[RPBE against the same mixture relaxed again] NaAl(CO3)2 (R-3), compare: mixture: energy in RPBE above the mixture of its competing phases = 8 meV per atom